r2SCAN predicts that Hf-Al-O-N glass (cation ratio Hf:Al = 67:33, N/(N+O) = 0.14) (remark: a learned potential made the glass) has a static dielectric constant of 16.3.
r2SCAN predicts that amorphous Si91Al9 oxynitride with 9% N (remark: a learned potential made the glass) has a static dielectric constant of 4.378.
r2SCAN predicts that ZnWMgOx glass (Zn:W:Mg = 75:20:5) (remark: a learned potential made the glass) has a static dielectric constant of 13.0.
r2SCAN gives aluminum zirconium tantalum oxide glass (Zr/(Al+Zr+Ta) = 0.13, Ta/(Al+Zr+Ta) = 0.05) (remark: a learned potential made the glass) a static dielectric constant of 11.1.